Computed values

compound & space group & theory & result \\
\hline
Ti2CrN3 & Immm & PET-OMat-S (machine-learned potential) & unit-cell volume (Z = 2) 111.9 Å³ \\
CaGa$_3$La$_2$ & P4/mmm, no. 123 & hybrid DFT (HSE06) & cell volume V 157.2 Å³; number of formula units Z 1; volume per atom 26.20 Å³ \\
Ir5CuAl4 & P4/mmm & DFT (r2SCAN) & cell volume V (10 atoms) 132.9 Å³ \\
Mn3Rh4PdAgIn3 & P4/nmm & DFT (r2SCAN) & unit cell volume 381.4 Å³; number of formula units Z 2 \\
beta-Li$_3$Sb & - & DFT (PBEsol) & volume of the conventional unit cell (16 atoms) 275.7 Å³ \\
orthorhombic La$_2$O$_5$Ti & - & DFT (r2SCAN) & cell volume V 495.7 Å³; number of atoms in the cell 32 \\
Cr6Co3NiSi2C2 & Ima2 & DFT (r2SCAN) & unit cell volume (Z = 4) 590.2 Å³ \\
IrV$_3$Zr$_2$ & R-3m, no. 166 & DFT (PBEsol) & unit-cell volume (hexagonal axes) 289.6 Å³; number of formula units Z 3 \\
PbS$_3$Ti & P4mm, no. 99 & LAK & unit cell volume 128.6 Å³; number of formula units Z 1; volume per atom 25.72 Å³ \\
CO2 & I-4m2 & MACE-MPA-0 (machine-learned potential) & cell volume 198.9 Å³; number of formula units Z 8 \\
TiPd2 & I4/mmm & DFT (r2SCAN) & cell volume V 91.44 Å³; number of atoms in the cell 6 \\
AuIrNb$_2$ & P4/mmm, no. 123 & DFT (r2SCAN) & unit cell volume 66.40 Å³; number of formula units Z 1; volume per atom 16.60 Å³ \\
Ag$_5$In & P-62m, no. 189 & vdW-DF3-opt1 & unit cell volume (6 atoms) 105.6 Å³ \\
BrH$_4$IK$_6$ & C2/m, no. 12 & optB88-vdW & volume of the unit cell (24 atoms) 676.9 Å³ \\
naphthalene (C$_{10}$H$_8$) & - & HSE06+D3 & unit cell volume (Z = 2) 343.2 Å³ \\
Co$_3$Sc$_2$Si & P6$_3$/mmc, no. 194 & hybrid DFT (HSE06) & cell volume 158.6 Å³; number of formula units Z 2 \\
CuInSb & P3m1, no. 156 & DFT (PBEsol) & cell volume 65.68 Å³; number of atoms in the cell 3; volume per atom 21.89 Å³ \\
Au$_2$GaPdSc$_4$ & R-3m, no. 166 & DFT (r2SCAN) & cell volume (hexagonal axes, 24 atoms) 453.4 Å³ \\
As$_3$Ga$_2$In$_2$P & Pmm2, no. 25 & DFT-LDA & conventional cell volume (8 atoms) 193.2 Å³; volume per atom 24.16 Å³ \\
orthorhombic tridymite (O$_2$Si) & C222$_1$, no. 20 & DFT (PBE) & unit cell volume 376.3 Å³; number of formula units Z 8 \\
dhcp Pd & - & SevenNet-0 (machine-learned potential) & cell volume V 61.88 Å³; number of atoms in the cell 4 \\
OY$_3$Zr & Pm-3m, no. 221 & DFT (r2SCAN) & unit-cell volume (Z = 1) 116.6 Å³; volume per atom 23.33 Å³ \\
Cu$_2$NaP & Cmcm, no. 63 & DFT (r2SCAN) & conventional cell volume 253.3 Å³; number of formula units Z 4 \\
LuAl & Pm-3m & DFT (PBEsol) & conventional cell volume 41.66 Å³; number of atoms in the cell 2 \\